DFT results

crystal, symmetry, method, result
cubic LaV2Al20, Fd-3m, DFT (r2SCAN), volume of the unit cell 3034 Å³; number of formula units Z 8; volume per atom 16.49 Å³
rhombohedral LuGaB2O6, R-3, DFT-LDA, "volume of the unit cell (hexagonal axes, Z = 3) 289.6 Å³; volume per atom 9.653 Å³"
monoclinic Hg3ZnSeS2Te, Cm, Stillinger-Weber (force field), volume of the unit cell 423.9 Å³; number of formula units Z 2
monoclinic Hf4AgIn, C2/m, PET-OMAD-S (machine-learned potential), conventional cell volume (12 atoms) 249.6 Å³
cubic Pb3HgS4, P-43m, hybrid DFT (HSE06), conventional cell volume (Z = 1) 266.6 Å³
trigonal AlB2P3, P3m1, PET-OMAD-S (machine-learned potential), cell volume V 85.08 Å³; number of atoms in the cell 6
Mg8NiIn5, I-4, DFT (r2SCAN), unit cell volume 629.7 Å³; number of atoms in the cell 28
Li2Zr7S9, P-31m, DFT (r2SCAN), unit cell volume (18 atoms) 319.0 Å³; volume per atom 17.72 Å³
hexagonal Zr3NiCu2Al3, P-62m, rMS-RPBEl, unit-cell volume (Z = 1) 147.5 Å³
trigonal MgZnNiO3, P3m1, hybrid DFT (HSE06), volume of the unit cell (Z = 1) 56.28 Å³; volume per atom 9.380 Å³
GeO2, Fm-3m, DFT (PBE), cell volume V (Z = 4) 116.0 Å³
tetragonal ScTa2Al4, I4/mmm, DFT (r2SCAN), cell volume (14 atoms) 247.0 Å³
hexagonal MnAs (manganese arsenide), P6_3/mmc, DFT (r2SCAN), unit cell volume (12 atoms) 214.2 Å³; volume per atom 17.85 Å³
tetragonal Ag4SO4, I-4, r2SCAN+D4, volume of the conventional unit cell 273.6 Å³; number of formula units Z 2; volume per atom 15.20 Å³
monoclinic Ca2HfZrSb4, P2/m, DFT (r2SCAN), volume of the unit cell (8 atoms) 225.1 Å³
trigonal CSi11, P3m1, MACE-MPA-0 (machine-learned potential), volume of the unit cell (12 atoms) 226.4 Å³; volume per atom 18.86 Å³